First-principles data

Within r2SCAN, Hg4PbSe4Te [Imm2, No. 44] is found to have a unit cell volume (Z = 2) of 652.3 Å³.

Within PBE+D3(BJ), Ga3Al2P5 [Cm] is found to have a unit cell volume (20 atoms) of 410.3 Å³.

Ag2Cu3Zn [P4/mmm, No. 123] was studied in HSE06, where its unit cell volume (Z = 1) equals 85.83 Å³ and its volume per atom equals 14.31 Å³.

LiLuSeS [P1, No. 1] was studied in r2SCAN, where its unit cell volume (12 atoms) equals 249.4 Å³.